{"compound": "(0001) hexagonal Ti2PN surface", "space_group": "P63/mmc", "system": "slab: large", "method": "the study of adsorption in BEEF-vdW (on RPBE's structures)", "spread of the adsorption energy of H over BEEF-vdW's ensemble [eV]": 0.12}